Calculated properties

| Formula | Space group | Theory | Unscreened Drude plasma frequency ħω_p [eV] | Lowest plasmon frequency [eV] | Solar absorptance α_s (opaque) [%] | T_lum (film thickness 10 nm) [%] | Mean ε2 over 800–2500 nm (interband only, no Drude term) |
|---|---|---|---|---|---|---|---|
| HfNbMnFe | F-43m | r²SCAN | 2.65 | 11.51 | 42 | 13 | 40 |